Computed values

Q: What does DFT-r2SCAN give for orthorhombic FrPd2F5 in Imma?
A: The net magnetic moment per formula unit is 0.00 μB.

Q: What does DFT-r2SCAN give for NaLiLa4Co2O12 in P-1?
A: The net magnetic moment per formula unit is 4.0 μB.

Q: What does r2SCAN+rVV10 give for Cu5InTe4 in P4/mmm?
A: The net magnetic moment per formula unit is 0.00 μB.

Q: What does DFT-PBE give for CrPdOSe in Pm?
A: The net magnetic moment per formula unit is 0.00 μB.

Task: estimate the DFT-r2SCAN result for CsSr4YAs4 in P63/mmc.
Answer: net magnetic moment per formula unit 0.00 μB

Q: What does DFT-r2SCAN give for trigonal BaSr2F6 in P-3m1?
A: The net magnetic moment per formula unit is 0.00 μB.

Q: What does r2SCAN+rVV10 give for Y6Te3Se2 in R-3m?
A: The net magnetic moment per formula unit is 0.31 μB.

Q: What does DFT-r2SCAN give for Li7Ru6O18 in C2/m?
A: The net magnetic moment per formula unit is 0.00 μB.

Task: estimate the r2SCAN+rVV10 result for monoclinic ScMo2O6 in P21/c.
Answer: net magnetic moment per formula unit 0.50 μB

Task: estimate the r2SCAN+rVV10 result for orthorhombic SnRu2Se4 in Pca21.
Answer: net magnetic moment per formula unit 0.00 μB

Q: What does DFT-r2SCAN give for cubic Ca6SnO8 in Fm-3m?
A: The net magnetic moment per formula unit is 0.00 μB.

Task: estimate the DFT-r2SCAN result for tetragonal KY2Au4 in I4/mmm.
Answer: net magnetic moment per formula unit 0.00 μB

Q: What does DFT (LDA) give for Ba2NiO3F in P4/nmm (remark: another spin order may be lower)?
A: The net magnetic moment per formula unit is 0.80 μB.

Task: estimate the DFT-r2SCAN result for orthorhombic NiPdTe in Pnma.
Answer: net magnetic moment per formula unit 0.00 μB

Task: estimate the r2SCAN+U+rVV10 result for cubic Cs4NaMn3Br12 in Im-3m.
Answer: net magnetic moment per formula unit 14.0 μB

Task: estimate the DFT-r2SCAN result for monoclinic Ag2InGaTe2Se2 in C2.
Answer: net magnetic moment per formula unit 0.00 μB

Task: estimate the HSEsol result for tetragonal Ti4CrC2N3 in I4mm (remark: not the ground state).
Answer: net magnetic moment per formula unit 2.61 μB

Task: estimate the MGGAC result for cubic WRhCoCu in F-43m (remark: doubtful; another spin order may be lower).
Answer: net magnetic moment per formula unit 1.13 μB

Q: What does r2SCAN+rVV10 give for cubic Th4GeAs3 in Pm-3m?
A: The net magnetic moment per formula unit is 0.00 μB.

Q: What does rev-vdW-DF2 give for monoclinic BiGa8Ge3Br32 in C2/m (remark: the magnetic order is undecided)?
A: The net magnetic moment per formula unit is 1.00 μB.

Q: What does r2SCAN+rVV10 give for orthorhombic ZrCuSn in Pnma?
A: The net magnetic moment per formula unit is 0.00 μB.

Task: estimate the DFT-r2SCAN result for monoclinic NpAsS in P21/m.
Answer: net magnetic moment per formula unit 4.0 μB

Q: What does DFT-r2SCAN give for cubic CaAuSb in F-43m?
A: The net magnetic moment per formula unit is 0.00 μB.

Task: estimate the HISS result for cubic Mn3Si in Pm-3n (remark: other calculations of this phase find no net moment).
Answer: net magnetic moment per formula unit 12.49 μB